Simulation summary

With r2SCAN+rVV10, we obtain for In1 S6 Sb2 Sc1 in R3m a unit cell volume (hexagonal axes) of 695.0 Å³, a number of atoms in the cell of 30 and a volume per atom of 23.17 Å³.
With DFT (r2SCAN), we obtain for Au3 P1 S4 in P-43m a unit cell volume of 168.5 Å³, a number of atoms in the cell of 8 and a volume per atom of 21.06 Å³.
With PET-OMat-S (machine-learned potential), we obtain for B5 P3 Sb2 in R3m a unit cell volume (hexagonal axes, 30 atoms) of 430.1 Å³.
Calculations on Ta2 W1 in P4/nmm with PET-OMat-S (machine-learned potential) yield a unit cell volume of 104.8 Å³, a number of formula units Z of 2 and a volume per atom of 17.47 Å³.